Computed values

SiPN3 (100) surface (space group P2_1); DFT-r2SCAN; surface energy: 1.7 J/m2
LaLuCu2O2Se2 (space group P4mm); DFT-PBEsol; energy of formation: -2.0 eV/atom
strontium silver aluminum silicide (Sr2Ag3Al4Si) (space group P-4m2); DFT-r2SCAN; states at the Fermi level: 0.42 per eV per atom
intermetallic TiVRuAl (space group F-43m); DFT-r2SCAN; mean Bader charge (Ti): 1.24 e; mean Bader charge (V): 0.41 e; mean Bader charge (Ru): -2.72 e; mean Bader charge (Al): 1.07 e
FeB-type titanium monosilicide (space group Pnma); PET-OMat (a learned potential that was trained on PBE), at its own relaxed structure and not DFT's; energy of formation: -0.8 eV/atom; vs expt.: formation enthalpy -39.2 kcal/mol (298 K)
Sr2Fe2OS2F2 (space group I4/mmm); DFT-r2SCAN; vibrational free energy (50 K): 39 meV/atom; vibrational free energy (100 K): 36 meV/atom; vibrational free energy (200 K): 21 meV/atom; vibrational free energy (298 K): -5 meV/atom; vibrational free energy (600 K): -125 meV/atom; vibrational free energy (1000 K): -342 meV/atom
RhPS (space group P2_13); DFT-PBEsol; volume: 15 Å³/atom
manganese indium hafnium oxide (MnIn2HfO6) (space group R3), neutral In vacancy (site 2 of 2), 40-atom cell; DFT-r2SCAN; net spin moment of the cell: 17 μB; largest spin moment on one atom: 4.528 μB
intermetallic Zr2NbZn6 (space group P6/mmm); DFT-r2SCAN; interband ε2 (3 eV): 11; interband ε2 (5 eV): 12
tantalum arsenide (10-10) surface (space group P6_3/mmc), 11.6 Å film; PET-OMat-S (machine-learned potential); surface energy: 1.3 J/m2
Y2Hf2O5Se2 (space group I4/mmm), Hf on the Y site; DFT-HSE06 (remark: further charges may be stable); transition level above valence band (+1/0): 2.66 eV; transition level below conduction band (+1/0): 0.44 eV
film of Si3N4(10-10) [P31c] on Ba3As2O8(01-12) [R-3m]; r²SCAN+rVV10 with HSE06 band edges; valence offset (film less substrate): 1.93 eV; conduction offset (film less substrate): 1.80 eV
Fe4OF6 (space group C2/c); r²SCAN+U; field gradient Vzz (O): 0.60 ×10²¹ V/m²; field gradient's asymmetry (O): 0.92; quadrupole coupling size (O): 0.368 MHz; highest NQR line (O): 0.099 MHz
zinc beryllium telluride (ZnBe2Te3) (space group Cc), at 600 K; DFT-r2SCAN; frequency below which heat is carried (50%): 40 cm-1; frequency below which heat is carried (90%): 108 cm-1
titanium molybdenum silicide (Ti2MoSi2) (space group C2/m); r²SCAN+SOC; calculated band gap: 0.0 eV
scandium indium aluminum nitride (Sc4InAl3N8) (space group R3m); PET-MAD-S 1.6 (machine-learned potential); lowest optical phonon at the zone centre (negative if imaginary): 77.90 cm⁻¹; mean lattice thermal conductivity at 300 K: 8.420 W/(m K); lattice thermal conductivity across the c axis at 300 K: 8.981 W/(m K); lattice thermal conductivity along the c axis at 300 K: 7.299 W/(m K); mean lattice thermal conductivity at 300 K with a single isotope of each element: 8.423 W/(m K)
SrLaMgRuO6 (space group Pc); r²SCAN and HSE06; static permittivity: 22
MnCo2Ge (space group Fm-3m), at 7.5 GPa; DFT-PBEsol; net moment: 1.2 μB/atom; vs expt.: MnCo2Ge (Fm-3m) at ambient pressure: saturation moment per atom 1.33 μB (bulk)
strontium silver gold nitride (Sr6AgAu2N) (space group P2_1/c); DFT-r2SCAN; resistivity times mean free path along worst axis: 72.3 ×10⁻¹⁶ Ω m²
YLiGa (space group P63/mmc), at 4 GPa; DFT-r2SCAN; calculated band gap: 0.0 eV
zinc hypophosphite (space group Pmma), XPS O 1s signal; DFT-HSE06; binding energy from the valence band top: 527.87 eV
Al2CS (space group P-4m2), holes; r²SCAN + spin-orbit coupling (remark: The undoped crystal's own electrons and holes change the coefficient by 10 μV/K or more up to 10¹⁸ per cm³ at 900 K, and the second set's often at heavier doping and lower temperature too. Those values hang on the gap, and on giving electrons and holes the same relaxation time. r2SCAN usually makes a gap too narrow. HSE06 gives these bands a gap of 1.18 eV); highest power factor over relaxation time (300 K): 26 ×10¹⁰ W/(m K² s); highest power factor over relaxation time (600 K): 86 ×10¹⁰ W/(m K² s); highest power factor over relaxation time (900 K): 140 ×10¹⁰ W/(m K² s)
Bi3SbS6 (space group P2_1/m); r²SCAN+rVV10 and r²SCAN; electron Frohlich coupling: 0.950; electron polaron binding: 24 meV; electron polaron mass: 0.33 m_e; hole Frohlich coupling: 1.86; hole polaron binding: 47 meV; hole polaron mass: 1.5 m_e
Zr9O2N4 (space group P-3c1); DFT-r2SCAN; net moment: 0.0 μB/atom
platinum lead bismuth oxide (PtPbBiO6) (space group P312); DFT-HSE06; energy of formation: -0.6 eV/atom
lanthanum tritelluride (space group Cmcm); HSE06 + spin-orbit coupling; undoped Seebeck coefficient (a, 600 K): -1 μV/K
triclinic magnesium pyroborate, Mg vacancy, site 2i at 0.27 0.63 0.9; DFT-HSE06; transition level above valence band (-1/-2): 1.57 eV; transition level below conduction band (-1/-2): 5.61 eV
BaSr2GaO4F (space group I4/mcm), N at the O position, in the growth that favours it most; r²SCAN with HSE06 band edges; formation energy with Fermi level in mid gap: 1.71 eV
magnesium ruthenium arsenide (MgRuAs) (space group P-62m); DFT-r2SCAN; mean Bader basin volume (Mg): 5.4 Å³; mean Bader basin volume (Ru): 19.9 Å³; mean Bader basin volume (As): 21.4 Å³
bismuth oxyselenide (space group I4/mmm), +3.6% shear strain between [100] and [001]; DFT-r2SCAN; energy relative to the unstrained cell: 0.764 meV/atom; shear stress: 0.405 GPa
Ga4TeS3 (space group Cm), Bi at the Te position, 1 in 4; r²SCAN+D3(BJ); lattice constant a: 16.52 Å; lattice constant b: 3.646 Å; lattice constant c: 6.462 Å; mean distance from the doped site to its 3 nearest neighbours: 2.718 Å; change in volume per atom: 0.261 %
C11H15N5O3 (space group P-1); r²SCAN+rVV10 shifted to the HSE06 gap; refractive index at long wavelengths: 1.75; electronic permittivity: 3.07; refractive index at 589 nm: 1.80; birefringence at long wavelengths: 0.348; birefringence at 589 nm: 0.399; Abbe number: 18